{"formula": "NaInSb4", "sg": "Pnma", "xc": "r2SCAN meta-GGA", "ρ_calc [g/cm^3]": 5.18, "energy relative to the most stable decomposition products [meV atom⁻¹]": 12, "atomization energy per atom [eV per atom]": 2.50}
{"formula": "CuCr2S4", "sg": "Fd-3m", "case": "double counting: fixed, kelvin: 600", "experimental value": "CuCr2S4 (spinel, Fd-3m): band gap = 0 eV (metallic, no gap)", "xc": "PBEsol+DMFT at 600 K with a fixed double counting, paramagnetic", "paramagnetic DMFT band gap [eV]": 0.0, "largest long-lived local moment along one axis in paramagnetic DMFT [μB]": 3.00, "largest DMFT instantaneous on-site magnetic moment (z component) [μB]": 3.24}
{"formula": "Ba3Mo2O7", "sg": "I4/mmm", "xc": "DFT (PBEsol)", "atomic volume [A^3/atom]": 14.2}
{"formula": "chromium diiodide", "sg": "Cmc2_1", "xc": "r2SCAN+U+rVV10", "density of states effective mass of holes [m0]": 2.8, "valence band effective density of states N_v at room temperature [cm^-3]": 1.2e+20, "splitting between the top valence band and the next same-spin band [eV]": 0.00}
{"formula": "LaPtPdGa2", "sg": "P4/nmm", "xc": "r2SCAN meta-GGA", "atomic volume [A^3/atom]": 19.6}
{"formula": "Na3Ce2CrS6", "sg": "C2/m", "xc": "r2SCAN meta-GGA", "ρλ product along the least favorable axis [×10⁻¹⁶ Ω m²]": 942, "current spin polarisation P [%]": 100}
{"formula": "GdCuO3", "sg": "Pnma", "xc": "r2SCAN meta-GGA", "atomic volume [A^3/atom]": 11.6}
{"formula": "VNi2Si2", "sg": "I4/mmm", "xc": "N12", "lowest zone-center optical phonon frequency (negative if imaginary) [cm^-1]": 162.6}